Computed values

Crystal  Method  Interfacial separation [Å]
film of CuZn (110) on Ta$_2$O$_5$ (111)  r²SCAN+rVV10  2.08
film of TiAl (101) on tetragonal zirconia-structured ZrO$_2$ (001)  r²SCAN+rVV10  1.30